Calculated properties

Formula, Space group, Method, Unit cell volume [Å³], Number of formula units Z, Volume per atom [Å³]
Al₂Sr₃O₆, "I4/mmm, #139", optPBE-vdW, 292.5, 2, 13.29